Calculated properties

CdSiSb2 (I-42d)
functional: TASK
calculated energy difference ΔEg between the smallest direct and fundamental band gaps in TASK: 0.00 eV

Na12Nb4O15(O2) (P1)
functional: TASK
calculated energy difference ΔEg between the smallest direct and fundamental band gaps in TASK: 0.04 eV

SiB4CP4 (Cm)
functional: TASK
calculated energy difference ΔEg between the smallest direct and fundamental band gaps in TASK: 0.33 eV

LiBeP (P4/nmm)
functional: TASK
calculated energy difference ΔEg between the smallest direct and fundamental band gaps in TASK: 0.46 eV